{"formula": "Mg5InGa", "sg": "C2/c, #15", "xc": "r²SCAN", "bare Drude plasma energy [eV]": 5.81, "smallest eigenvalue of the unscreened plasma frequency tensor [eV]": 5.33, "ħω of the lowest plasmon [eV]": 11.77, "plasmonic FOM (−Re ε/Im ε) at 633 nm": 1.2, "solar absorptance α_s (opaque) [%]": 19, "luminous transmittance T_lum for a 10 nm thin film [%]": 14}
{"formula": "SrPd3In2", "sg": "P63/mmc", "xc": "r²SCAN", "bare Drude plasma energy [eV]": 5.58, "smallest eigenvalue of the unscreened plasma frequency tensor [eV]": 4.53, "ħω of the lowest plasmon [eV]": 10.66, "plasmonic FOM (−Re ε/Im ε) at 633 nm": 0.62, "solar absorptance α_s (opaque) [%]": 32, "luminous transmittance T_lum for a 10 nm thin film [%]": 45}
{"formula": "hexagonal Laves phase HoMg2", "xc": "r²SCAN", "bare Drude plasma energy [eV]": 3.39, "smallest eigenvalue of the unscreened plasma frequency tensor [eV]": 3.22, "ħω of the lowest plasmon [eV]": 11.54, "plasmonic FOM (−Re ε/Im ε) at 633 nm": 0.39, "solar absorptance α_s (opaque) [%]": 33, "luminous transmittance T_lum for a 10 nm thin film [%]": 36}
{"formula": "Mg2Ir2Sn", "sg": "C2/c, #15", "xc": "r²SCAN", "bare Drude plasma energy [eV]": 1.89, "smallest eigenvalue of the unscreened plasma frequency tensor [eV]": 1.31, "ħω of the lowest plasmon [eV]": 16.23, "solar absorptance α_s (opaque) [%]": 49, "luminous transmittance T_lum for a 10 nm thin film [%]": 26, "hyperbolic bandwidth [eV]": 0.00}
{"formula": "La2Ir3AgGe4", "sg": "P-4m2, #115", "xc": "r²SCAN", "bare Drude plasma energy [eV]": 3.87, "smallest eigenvalue of the unscreened plasma frequency tensor [eV]": 1.94, "ħω of the lowest plasmon [eV]": 15.40, "plasmonic FOM (−Re ε/Im ε) at 633 nm": 0.30, "solar absorptance α_s (opaque) [%]": 42, "luminous transmittance T_lum for a 10 nm thin film [%]": 40}
{"formula": "BaSrAg2Zn2", "sg": "P-3m1, #164", "xc": "r²SCAN", "bare Drude plasma energy [eV]": 4.53, "smallest eigenvalue of the unscreened plasma frequency tensor [eV]": 2.92, "ħω of the lowest plasmon [eV]": 8.07, "plasmonic FOM (−Re ε/Im ε) at 633 nm": 1.0, "solar absorptance α_s (opaque) [%]": 30, "luminous transmittance T_lum for a 10 nm thin film [%]": 40}
{"formula": "Sr2Pt3AlSi4", "sg": "P-4m2, #115", "xc": "r²SCAN", "bare Drude plasma energy [eV]": 4.94, "smallest eigenvalue of the unscreened plasma frequency tensor [eV]": 3.39, "ħω of the lowest plasmon [eV]": 15.97, "plasmonic FOM (−Re ε/Im ε) at 633 nm": 0.59, "solar absorptance α_s (opaque) [%]": 41, "luminous transmittance T_lum for a 10 nm thin film [%]": 41}
{"formula": "Ni3CoTe8", "sg": "C2/m, #12", "xc": "r2SCAN+rVV10", "bare Drude plasma energy [eV]": 3.67, "smallest eigenvalue of the unscreened plasma frequency tensor [eV]": 3.17, "ħω of the lowest plasmon [eV]": 18.46, "plasmonic FOM (−Re ε/Im ε) at 633 nm": 0.33, "solar absorptance α_s (opaque) [%]": 38, "luminous transmittance T_lum for a 10 nm thin film [%]": 25}
{"formula": "LaRuAsN", "sg": "P4/nmm, #129", "xc": "r²SCAN", "bare Drude plasma energy [eV]": 3.21, "smallest eigenvalue of the unscreened plasma frequency tensor [eV]": 2.93, "ħω of the lowest plasmon [eV]": 0.95, "threshold photon energy ħω_ib for interband absorption [eV]": 1.19, "transparency window width above the plasmon energy [eV]": 0.25, "solar absorptance α_s (opaque) [%]": 65}
{"formula": "BaLa2Mg3", "sg": "P4/mmm, #123", "xc": "r²SCAN", "bare Drude plasma energy [eV]": 2.83, "smallest eigenvalue of the unscreened plasma frequency tensor [eV]": 2.60, "ħω of the lowest plasmon [eV]": 9.71, "plasmonic FOM (−Re ε/Im ε) at 633 nm": 0.34, "solar absorptance α_s (opaque) [%]": 41, "luminous transmittance T_lum for a 10 nm thin film [%]": 31}
{"formula": "h-ZrRuAs", "xc": "r²SCAN", "bare Drude plasma energy [eV]": 2.81, "smallest eigenvalue of the unscreened plasma frequency tensor [eV]": 1.94, "ħω of the lowest plasmon [eV]": 21.04, "solar absorptance α_s (opaque) [%]": 47, "luminous transmittance T_lum for a 10 nm thin film [%]": 19, "hyperbolic bandwidth [eV]": 0.00}
{"formula": "Y5Bi4Se", "sg": "I4/m, #87", "xc": "r2SCAN+rVV10", "bare Drude plasma energy [eV]": 3.10, "ħω of the lowest plasmon [eV]": 0.81, "transparency window width above the plasmon energy [eV]": 0.00, "solar absorptance α_s (opaque) [%]": 61, "luminous transmittance T_lum for a 10 nm thin film [%]": 33, "hyperbolic bandwidth [eV]": 0.00}
{"formula": "BaCuAgSb2", "sg": "P4/nmm", "xc": "r2SCAN+rVV10", "bare Drude plasma energy [eV]": 4.20, "smallest eigenvalue of the unscreened plasma frequency tensor [eV]": 2.47, "ħω of the lowest plasmon [eV]": 11.98, "solar absorptance α_s (opaque) [%]": 51, "luminous transmittance T_lum for a 10 nm thin film [%]": 36, "hyperbolic bandwidth [eV]": 0.12}
{"formula": "CeAg2Ge2", "sg": "I4/mmm, #139", "xc": "r²SCAN", "bare Drude plasma energy [eV]": 3.79, "smallest eigenvalue of the unscreened plasma frequency tensor [eV]": 3.46, "ħω of the lowest plasmon [eV]": 13.51, "solar absorptance α_s (opaque) [%]": 46, "luminous transmittance T_lum for a 10 nm thin film [%]": 29, "hyperbolic bandwidth [eV]": 0.00}
{"formula": "Ti2WSn", "sg": "P4/mmm, #123", "xc": "r²SCAN", "bare Drude plasma energy [eV]": 2.97, "smallest eigenvalue of the unscreened plasma frequency tensor [eV]": 2.74, "ħω of the lowest plasmon [eV]": 18.01, "solar absorptance α_s (opaque) [%]": 44, "luminous transmittance T_lum for a 10 nm thin film [%]": 18, "hyperbolic bandwidth [eV]": 0.00}
{"formula": "TiTa2Se6", "sg": "C2/m, #12", "xc": "r2SCAN+rVV10", "bare Drude plasma energy [eV]": 3.80, "smallest eigenvalue of the unscreened plasma frequency tensor [eV]": 1.17, "ħω of the lowest plasmon [eV]": 20.23, "solar absorptance α_s (opaque) [%]": 57, "luminous transmittance T_lum for a 10 nm thin film [%]": 66, "hyperbolic bandwidth [eV]": 0.37}